Calculated properties

Compound & Symmetry & Theory & Remark & Magnetic moment [μB per formula unit] \\
\hline
Fe2Si & P63/mmc & GGA-PBE & another spin order may be lower & 3.41 \\